First-principles data

r2SCAN predicts that AlTi<sub>2</sub>C (R3m, rhombohedral) has a closest Ti–C contact distance of 2.09 Å and a closest Ti–Al contact distance of 2.89 Å.
r2SCAN gives Al<sub>12</sub>MnMg<sub>16</sub> (Cm, monoclinic) a d<sub>NN</sub>(Al–Al) of 2.63 Å, a closest Mn–Al contact distance of 2.72 Å, a closest Mg–Al contact distance of 2.82 Å, a closest Mg–Mn contact distance of 2.93 Å and a d<sub>NN</sub>(Mg–Mg) of 2.99 Å.
r2SCAN gives Ga<sub>4</sub>Ni<sub>4</sub>Sr<sub>3</sub> (I-43m, cubic) a closest Ni–Ga contact distance of 2.41 Å and a closest Sr–Ga contact distance of 3.09 Å.
r2SCAN gives Ga<sub>3</sub>FeSc<sub>2</sub> (P-1, triclinic) a closest Fe–Ga contact distance of 2.42 Å and a closest Sc–Ga contact distance of 2.88 Å.
r2SCAN+rVV10 predicts that Ta<sub>2</sub>CoS<sub>5</sub> (Cmcm, orthorhombic) has a closest Co–S contact distance of 2.22 Å and a closest Ta–S contact distance of 2.43 Å.
r2SCAN gives SnZnSr<sub>2</sub>S<sub>5</sub> (Cmc2<sub>1</sub>, orthorhombic) a closest Zn–S contact distance of 2.25 Å, a closest Sn–S contact distance of 2.49 Å and a closest Sr–S contact distance of 2.93 Å.
r2SCAN gives RbH<sub>3</sub> (R3m, rhombohedral) a d<sub>NN</sub>(H–H) of 0.76 Å and a closest Rb–H contact distance of 2.88 Å.
r2SCAN+rVV10 predicts that CoLa<sub>2</sub>Si (R3m, rhombohedral) has a closest Co–Si contact distance of 2.38 Å, a closest La–Co contact distance of 2.96 Å and a closest La–Si contact distance of 3.00 Å.
r2SCAN predicts that LaCuAl (Pnma) has a closest Cu–Al contact distance of 2.51 Å and a closest La–Cu contact distance of 3.00 Å.
r2SCAN gives Co<sub>5</sub>TiSc<sub>2</sub>Si<sub>2</sub> (P4/mbm, tetragonal) a closest Co–Si contact distance of 2.26 Å, a closest Ti–Co contact distance of 2.55 Å and a closest Sc–Si contact distance of 2.64 Å.
r2SCAN predicts that Cu<sub>6</sub>PdMg<sub>12</sub> (Im-3, cubic) has a d<sub>NN</sub>(Cu–Cu) of 2.38 Å, a closest Mg–Cu contact distance of 2.51 Å and a closest Mg–Pd contact distance of 2.90 Å.
r2SCAN gives Pd<sub>2</sub>EuKF<sub>8</sub> (I422, tetragonal) a closest Pd–F contact distance of 1.98 Å, a closest Eu–F contact distance of 2.38 Å and a closest K–F contact distance of 2.61 Å.
r2SCAN+U gives Mo<sub>2</sub>MgO<sub>5</sub> (Cmcm, orthorhombic) a closest Mo–O contact distance of 1.88 Å and a closest Mg–O contact distance of 2.02 Å.
r2SCAN predicts that WEr<sub>2</sub>O<sub>6</sub> (P2/c, monoclinic) has a closest W–O contact distance of 1.84 Å and a closest Er–O contact distance of 2.22 Å.
r2SCAN+rVV10 gives PtRhBa<sub>6</sub> (Amm2, orthorhombic) a closest Ba–Rh contact distance of 3.01 Å and a closest Ba–Pt contact distance of 3.09 Å.
r2SCAN gives Sn<sub>4</sub>InCu<sub>3</sub>La<sub>2</sub> (P-4m2, tetragonal) a closest Cu–Sn contact distance of 2.52 Å, a closest In–Sn contact distance of 2.82 Å and a closest La–Sn contact distance of 3.42 Å.
r2SCAN predicts that ZnTi<sub>2</sub>C (R-3m, rhombohedral) has a closest Ti–C contact distance of 2.10 Å and a closest Ti–Zn contact distance of 2.83 Å.
r2SCAN+rVV10 gives CdH<sub>2</sub>Cl<sub>2</sub> (C2/m, monoclinic) a d<sub>NN</sub>(H–H) of 0.74 Å and a closest Cd–Cl contact distance of 2.64 Å.
r2SCAN gives Au<sub>9</sub>Pd<sub>4</sub>Sc<sub>11</sub> (Cmmm, orthorhombic) a closest Sc–Pd contact distance of 2.71 Å, a closest Pd–Au contact distance of 2.80 Å and a closest Sc–Au contact distance of 2.87 Å.
r2SCAN predicts that Ga<sub>3</sub>Pt<sub>2</sub>Mg<sub>3</sub> (Cmcm, orthorhombic) has a closest Pt–Ga contact distance of 2.49 Å, a closest Mg–Ga contact distance of 2.72 Å and a closest Mg–Pt contact distance of 2.76 Å.
r2SCAN gives PtSc<sub>2</sub>Y (Immm, orthorhombic) a closest Sc–Pt contact distance of 2.75 Å and a closest Y–Pt contact distance of 3.06 Å.
r2SCAN gives Sn<sub>2</sub>In<sub>3</sub>Mg (Cmmm, orthorhombic) a closest In–Sn contact distance of 3.21 Å and a closest Mg–In contact distance of 3.21 Å.
r2SCAN gives ZnRuW (P4/nmm, tetragonal) a d<sub>NN</sub>(Zn–Zn) of 2.57 Å and a closest W–Ru contact distance of 2.61 Å.
r2SCAN predicts that KGeVS<sub>3</sub> (P2<sub>1</sub>/m, monoclinic) has a closest Ge–S contact distance of 2.29 Å, a closest V–S contact distance of 2.32 Å and a closest K–S contact distance of 3.15 Å.